According to r2SCAN+rVV10, Cs2Au3Sb4 in Fmmm has a small-sphere absorption in water over the 400–700 nm range of 12 μm²/μm³ and a small-sphere absorption in water over the 700–1350 nm range of 5.7 μm²/μm³.
According to DFT (r2SCAN), Ti5Si3B in P63/mcm, #193 has a small-sphere absorption in water over the 400–700 nm range of 14 μm²/μm³ and a small-sphere absorption in water over the 700–1350 nm range of 5.6 μm²/μm³.